At the r2SCAN+U level, Sr18Fe6Ru3O34 (space group C2/m) shows a total magnetic moment per atom of 0.00 μB/atom.